Task: estimate the a learned potential, harmonic, at constant volume, without any electrons' part, on a structure that the potential relaxed and DFT didn't result for ScZr4C4O in #87 (element: O).
Answer: harmonic heat capacity at 298 K by a learned potential 188 J/(mol K)

Q: What does a learned potential, harmonic, at constant volume, without any electrons' part, on a structure that the potential relaxed and DFT didn't give for Zr3Ru in P4/mmm?
A: The harmonic heat capacity at 298 K by a learned potential is 95.2 J/(mol K).

Task: estimate the PET-OMat, harmonic, at constant volume, on a structure that the potential relaxed and DFT didn't result for ScGa2CrSe6 in #11.
Answer: harmonic heat capacity at 298 K by a learned potential 236 J/(mol K)

Task: estimate the PET-MAD, harmonic, at constant volume, on a structure that the potential relaxed and DFT didn't result for Cu2ScAlO4 in #143.
Answer: harmonic heat capacity at 298 K by a learned potential 149.6 J/(mol K)

Task: estimate the a learned potential, harmonic, at constant volume, without any electrons' part, on a structure that the potential relaxed and DFT didn't result for Ag2MgSnS4 in P-42m.
Answer: harmonic heat capacity at 298 K by a learned potential 180.8 J/(mol K)

Q: What does a learned potential, harmonic, at constant volume, without any electrons' part, on a structure that the potential relaxed and DFT didn't give for CsInZr6F26 in #156?
A: The harmonic heat capacity at 298 K by a learned potential is 700 J/(mol K).

Task: estimate the PET-MAD, harmonic, at constant volume, on a structure that the potential relaxed and DFT didn't result for ZnGa2SiO6 in #10.
Answer: harmonic heat capacity at 298 K by a learned potential 176 J/(mol K)

Task: estimate the a learned potential, harmonic, at constant volume, without any electrons' part, on a structure that the potential relaxed and DFT didn't result for rhombohedral bismuth iron oxide (BiFeO3).
Answer: harmonic heat capacity at 298 K by a learned potential 101.5 J/(mol K)

Q: What does PET-MAD, harmonic, at constant volume, on a structure that the potential relaxed and DFT didn't give for CaMo3P in #164?
A: The harmonic heat capacity at 298 K by a learned potential is 116.5 J/(mol K).

Q: What does PET-MAD, harmonic, at constant volume, on a structure that the potential relaxed and DFT didn't give for Y2SbO5 in #2?
A: The harmonic heat capacity at 298 K by a learned potential is 157.6 J/(mol K).

Task: estimate the a learned potential, harmonic, at constant volume, without any electrons' part, on a structure that the potential relaxed and DFT didn't result for BaSiBi2 in P21.
Answer: harmonic heat capacity at 298 K by a learned potential 94.0 J/(mol K)

Task: estimate the a learned potential, harmonic, at constant volume, on a structure that the potential relaxed and DFT didn't result for ordered Sn0.5Si0.5O2 in #2.
Answer: harmonic heat capacity at 298 K by a learned potential 48.6 J/(mol K)